DFT results

| Compound | Space group | Method | Remark | Result |
|---|---|---|---|---|
| Ca4SnS5 | I4 | r²SCAN + spin-orbit coupling | - | undoped conductivity over relaxation time (900 K) 0.00070 ×10¹⁸ per Ω m s |
| wurtz-stannite AgCd2GaSe4 | - | HSE06 + spin-orbit coupling | - | undoped conductivity over relaxation time (a, 900 K) 0.00049 ×10¹⁸ per Ω m s; undoped conductivity over relaxation time (b, 900 K) 0.00053 ×10¹⁸ per Ω m s; undoped conductivity over relaxation time (c, 900 K) 0.00055 ×10¹⁸ per Ω m s |
| Ag2GeHgS3Se | Cm | r²SCAN + spin-orbit coupling | The undoped crystal's own electrons and holes change the coefficient by 10 μV/K or more up to 10¹⁹ per cm³ at 600 K and up to 10²⁰ at 900 K, and the second set's often at heavier doping and lower temperature too. Those values, of which some even have their sign reversed, hang on the gap, and on giving electrons and holes the same relaxation time. r2SCAN usually makes a gap too narrow. HSE06 gives these bands a gap of 1.04 eV | undoped conductivity over relaxation time (300 K) 0.00066 ×10¹⁸ per Ω m s; undoped conductivity over relaxation time (600 K) 0.11 ×10¹⁸ per Ω m s; undoped conductivity over relaxation time (900 K) 0.73 ×10¹⁸ per Ω m s |
| tetragonal thallium indium ditelluride | - | r²SCAN + spin-orbit coupling | The undoped crystal's own electrons and holes change the coefficient by 10 μV/K or more up to 10¹⁸ per cm³ at 600 K and up to 10¹⁹ at 900 K, and the second set's often at heavier doping and lower temperature too. Those values hang on the gap, and on giving electrons and holes the same relaxation time. r2SCAN usually makes a gap too narrow. HSE06 gives these bands a gap of 0.84 eV | undoped conductivity over relaxation time (300 K) 7.5e-06 ×10¹⁸ per Ω m s; undoped conductivity over relaxation time (600 K) 0.011 ×10¹⁸ per Ω m s; undoped conductivity over relaxation time (900 K) 0.16 ×10¹⁸ per Ω m s |
| CaP2Sr2 | Cmc2_1 | r²SCAN + spin-orbit coupling | - | undoped conductivity over relaxation time (900 K) 0.00013 ×10¹⁸ per Ω m s |
| YGaI | P-3m1 | HSE06 + spin-orbit coupling | - | undoped conductivity over relaxation time (a, 300 K) 27 ×10¹⁸ per Ω m s; undoped conductivity over relaxation time (a, 600 K) 32 ×10¹⁸ per Ω m s; undoped conductivity over relaxation time (a, 900 K) 39 ×10¹⁸ per Ω m s; undoped conductivity over relaxation time (c, 300 K) 8.5 ×10¹⁸ per Ω m s; undoped conductivity over relaxation time (c, 600 K) 8.2 ×10¹⁸ per Ω m s; undoped conductivity over relaxation time (c, 900 K) 7.4 ×10¹⁸ per Ω m s |
| Ag6F8Mg | R-3 | r²SCAN + spin-orbit coupling | The undoped crystal's own electrons and holes change the coefficient by 10 μV/K or more up to 10¹⁸ per cm³ at 600 K and up to 10²⁰ at 900 K, and the second set's often at heavier doping and lower temperature too. Those values, of which some even have their sign reversed, hang on the gap, and on giving electrons and holes the same relaxation time. r2SCAN usually makes a gap too narrow. HSE06 gives these bands a gap of 2.28 eV; The holes are so heavy that they may hop rather than move in bands, which the calculation assumes | undoped conductivity over relaxation time (a, 600 K) 0.0021 ×10¹⁸ per Ω m s; undoped conductivity over relaxation time (a, 900 K) 0.079 ×10¹⁸ per Ω m s; undoped conductivity over relaxation time (c, 600 K) 0.0019 ×10¹⁸ per Ω m s; undoped conductivity over relaxation time (c, 900 K) 0.069 ×10¹⁸ per Ω m s |
| Ag2CdS3SeSi | Cm | r²SCAN + spin-orbit coupling | The undoped crystal's own electrons and holes change the coefficient by 10 μV/K or more up to 10¹⁸ per cm³ at 900 K, and the second set's often at heavier doping and lower temperature too. Those values hang on the gap, and on giving electrons and holes the same relaxation time. r2SCAN usually makes a gap too narrow. HSE06 gives these bands a gap of 1.85 eV | undoped conductivity over relaxation time (900 K) 0.0045 ×10¹⁸ per Ω m s |
| LaCuSnSe3 | P21/m | r²SCAN + spin-orbit coupling | The undoped crystal's own electrons and holes change the coefficient by 10 μV/K or more up to 10¹⁸ per cm³ at 900 K, and the second set's often at heavier doping and lower temperature too. Those values hang on the gap, and on giving electrons and holes the same relaxation time. r2SCAN usually makes a gap too narrow | undoped conductivity over relaxation time (best conducting, 600 K) 7.7e-05 ×10¹⁸ per Ω m s; undoped conductivity over relaxation time (best conducting, 900 K) 0.0070 ×10¹⁸ per Ω m s; undoped conductivity over relaxation time (second, 600 K) 5.4e-05 ×10¹⁸ per Ω m s; undoped conductivity over relaxation time (second, 900 K) 0.0040 ×10¹⁸ per Ω m s; undoped conductivity over relaxation time (third, 600 K) 3.4e-05 ×10¹⁸ per Ω m s; undoped conductivity over relaxation time (third, 900 K) 0.0027 ×10¹⁸ per Ω m s |
| P2SrZn2 | P-3m1 | r²SCAN + spin-orbit coupling | The undoped crystal's own electrons and holes change the coefficient by 10 μV/K or more up to 10¹⁸ per cm³ at 900 K, and the second set's often at heavier doping and lower temperature too. Those values hang on the gap, and on giving electrons and holes the same relaxation time. r2SCAN usually makes a gap too narrow. HSE06 gives these bands a gap of 1.45 eV | undoped conductivity over relaxation time (600 K) 0.00027 ×10¹⁸ per Ω m s; undoped conductivity over relaxation time (900 K) 0.017 ×10¹⁸ per Ω m s |
| Zr2N2Se | P63/mmc | r²SCAN + spin-orbit coupling | The undoped crystal's own electrons and holes change the coefficient by 10 μV/K or more up to 10¹⁸ per cm³ at 600 K and up to 10¹⁹ at 900 K, and the second set's often at heavier doping and lower temperature too. Those values hang on the gap, and on giving electrons and holes the same relaxation time. r2SCAN usually makes a gap too narrow | undoped conductivity over relaxation time (300 K) 4.4e-06 ×10¹⁸ per Ω m s; undoped conductivity over relaxation time (600 K) 0.0076 ×10¹⁸ per Ω m s; undoped conductivity over relaxation time (900 K) 0.12 ×10¹⁸ per Ω m s |
| B2 IrSc | Pm-3m | HSE06 + spin-orbit coupling | - | undoped conductivity over relaxation time (300 K) 100 ×10¹⁸ per Ω m s; undoped conductivity over relaxation time (600 K) 110 ×10¹⁸ per Ω m s; undoped conductivity over relaxation time (900 K) 120 ×10¹⁸ per Ω m s |
| Bi3LaMg3 | R-3 | r²SCAN + spin-orbit coupling | The undoped crystal's own electrons and holes change the coefficient by 10 μV/K or more up to 10¹⁸ per cm³ at 600 K and up to 10¹⁹ at 900 K, and the second set's often at heavier doping and lower temperature too. Those values hang on the gap, and on giving electrons and holes the same relaxation time. r2SCAN usually makes a gap too narrow. HSE06 gives these bands a gap of 0.48 eV | undoped conductivity over relaxation time (a, 300 K) 0.00015 ×10¹⁸ per Ω m s; undoped conductivity over relaxation time (a, 600 K) 0.073 ×10¹⁸ per Ω m s; undoped conductivity over relaxation time (a, 900 K) 0.67 ×10¹⁸ per Ω m s; undoped conductivity over relaxation time (c, 300 K) 0.00013 ×10¹⁸ per Ω m s; undoped conductivity over relaxation time (c, 600 K) 0.060 ×10¹⁸ per Ω m s; undoped conductivity over relaxation time (c, 900 K) 0.55 ×10¹⁸ per Ω m s |
| WSe2 | P63mc | r²SCAN + spin-orbit coupling | The undoped crystal's own electrons and holes change the coefficient by 10 μV/K or more up to 10¹⁸ per cm³ at 900 K, and the second set's often at heavier doping and lower temperature too. Those values hang on the gap, and on giving electrons and holes the same relaxation time. r2SCAN usually makes a gap too narrow. HSE06 gives these bands a gap of 1.46 eV | undoped conductivity over relaxation time (600 K) 0.00017 ×10¹⁸ per Ω m s; undoped conductivity over relaxation time (900 K) 0.012 ×10¹⁸ per Ω m s |
| Mg2Sn2As3P | C2 | HSE06 + spin-orbit coupling | - | undoped conductivity over relaxation time (best conducting, 900 K) 0.00051 ×10¹⁸ per Ω m s; undoped conductivity over relaxation time (second, 900 K) 0.00045 ×10¹⁸ per Ω m s; undoped conductivity over relaxation time (third, 900 K) 0.00042 ×10¹⁸ per Ω m s |
| Cs2PdSb2 | Cmcm | r²SCAN + spin-orbit coupling | The undoped crystal's own electrons and holes change the coefficient by 10 μV/K or more up to 10¹⁹ per cm³ at 900 K, and the second set's often at heavier doping and lower temperature too. Those values, of which some even have their sign reversed, hang on the gap, and on giving electrons and holes the same relaxation time. HSE06 gives these bands a gap of 1.23 eV | undoped conductivity over relaxation time (a, 600 K) 0.0027 ×10¹⁸ per Ω m s; undoped conductivity over relaxation time (a, 900 K) 0.097 ×10¹⁸ per Ω m s; undoped conductivity over relaxation time (b, 600 K) 0.00060 ×10¹⁸ per Ω m s; undoped conductivity over relaxation time (b, 900 K) 0.020 ×10¹⁸ per Ω m s; undoped conductivity over relaxation time (c, 600 K) 0.0018 ×10¹⁸ per Ω m s; undoped conductivity over relaxation time (c, 900 K) 0.062 ×10¹⁸ per Ω m s |
| AlHf2Ni2Sb | I-42d | HSE06 + spin-orbit coupling | - | undoped conductivity over relaxation time (300 K) 2.4e-05 ×10¹⁸ per Ω m s; undoped conductivity over relaxation time (600 K) 0.031 ×10¹⁸ per Ω m s; undoped conductivity over relaxation time (900 K) 0.45 ×10¹⁸ per Ω m s |
| As4HfPd4TiZr | Pm | HSE06 + spin-orbit coupling | - | undoped conductivity over relaxation time (300 K) 18 ×10¹⁸ per Ω m s; undoped conductivity over relaxation time (600 K) 19 ×10¹⁸ per Ω m s; undoped conductivity over relaxation time (900 K) 22 ×10¹⁸ per Ω m s |
| epsilon-InSe | P-6m2 | HSE06 + spin-orbit coupling | - | undoped conductivity over relaxation time (600 K) 5.4e-05 ×10¹⁸ per Ω m s; undoped conductivity over relaxation time (900 K) 0.0037 ×10¹⁸ per Ω m s |
| N3ScY2 | P-3m1 | r²SCAN + spin-orbit coupling | The undoped crystal's own electrons and holes change the coefficient by 10 μV/K or more up to 10¹⁹ per cm³ at 600 K and up to 10¹⁹ at 900 K, and the second set's often at heavier doping and lower temperature too. Those values, of which some even have their sign reversed, hang on the gap, and on giving electrons and holes the same relaxation time. r2SCAN usually makes a gap too narrow. HSE06 gives these bands a gap of 0.98 eV | undoped conductivity over relaxation time (300 K) 0.00040 ×10¹⁸ per Ω m s; undoped conductivity over relaxation time (600 K) 0.10 ×10¹⁸ per Ω m s; undoped conductivity over relaxation time (900 K) 0.84 ×10¹⁸ per Ω m s |
| hexagonal antiperovskite Ba3BiN | - | r²SCAN + spin-orbit coupling | The undoped crystal's own electrons and holes change the coefficient by 10 μV/K or more up to 10¹⁸ per cm³ at 900 K, and the second set's often at heavier doping and lower temperature too. Those values hang on the gap, and on giving electrons and holes the same relaxation time. r2SCAN usually makes a gap too narrow. HSE06 gives these bands a gap of 0.99 eV | undoped conductivity over relaxation time (600 K) 0.0024 ×10¹⁸ per Ω m s; undoped conductivity over relaxation time (900 K) 0.056 ×10¹⁸ per Ω m s |
| magnesium cobalt hydride | P4/nmm | r²SCAN + spin-orbit coupling | The undoped crystal's own electrons and holes change the coefficient by 10 μV/K or more up to 10¹⁹ per cm³ at 600 K and up to 10²⁰ at 900 K, and the second set's often at heavier doping and lower temperature too. Those values, of which some even have their sign reversed, hang on the gap, and on giving electrons and holes the same relaxation time. r2SCAN usually makes a gap too narrow. HSE06 gives these bands a gap of 1.32 eV | undoped conductivity over relaxation time (a, 300 K) 0.0013 ×10¹⁸ per Ω m s; undoped conductivity over relaxation time (a, 600 K) 0.16 ×10¹⁸ per Ω m s; undoped conductivity over relaxation time (a, 900 K) 1.0 ×10¹⁸ per Ω m s; undoped conductivity over relaxation time (c, 300 K) 0.0023 ×10¹⁸ per Ω m s; undoped conductivity over relaxation time (c, 600 K) 0.26 ×10¹⁸ per Ω m s; undoped conductivity over relaxation time (c, 900 K) 1.5 ×10¹⁸ per Ω m s |
| O11Sn4Sr4 | P1 | r²SCAN + spin-orbit coupling | - | undoped conductivity over relaxation time (900 K) 0.0010 ×10¹⁸ per Ω m s |
| Ba3Sn2 | P4_32_12 | r²SCAN + spin-orbit coupling | The undoped crystal's own electrons and holes change the coefficient by 10 μV/K or more up to 10¹⁹ per cm³ at 600 K and up to 10²⁰ at 900 K, and the second set's often at heavier doping and lower temperature too. Those values, of which some even have their sign reversed, hang on the gap, and on giving electrons and holes the same relaxation time. r2SCAN usually makes a gap too narrow. HSE06 gives these bands a gap of 0.71 eV | undoped conductivity over relaxation time (a, 300 K) 3.8e-05 ×10¹⁸ per Ω m s; undoped conductivity over relaxation time (a, 600 K) 0.028 ×10¹⁸ per Ω m s; undoped conductivity over relaxation time (a, 900 K) 0.27 ×10¹⁸ per Ω m s |